1. YAgAu2Zn2 in P-3m1, no. 164: r²SCAN number of 3d electrons per zinc atom in filled states 10, occupied Zn 3d band center relative to the Fermi level -7.60 eV
2. U2N2Se in P-3m1, no. 164: r²SCAN number of 6d electrons per uranium atom in filled states 1.8, occupied U 6d band center relative to the Fermi level -4.11 eV, number of 5f electrons per uranium atom in filled states 2.8, occupied U 5f band center relative to the Fermi level -1.26 eV, number of 2p electrons per nitrogen atom in filled states 3.7, occupied N 2p band center relative to the Fermi level -3.82 eV
3. La4ZnIn2 in R-3m, no. 166: r²SCAN number of 5s electrons per indium atom in filled states 1.2, occupied In 5s band center relative to the Fermi level -5.28 eV, number of 5p electrons per indium atom in filled states 2.3, occupied In 5p band center relative to the Fermi level -1.16 eV
4. NiIr2F8 in C2/m, no. 12: r2SCAN+U number of 3d electrons per nickel atom in filled states 8.1, mean energy of the filled nickel 3d states measured from the valence band edge -3.43 eV, number of 5d electrons per iridium atom in filled states 6.7, mean energy of the filled iridium 5d states measured from the valence band edge -3.43 eV, number of 2p electrons per fluorine atom in filled states 5.6, mean energy of the filled fluorine 2p states measured from the valence band edge -4.72 eV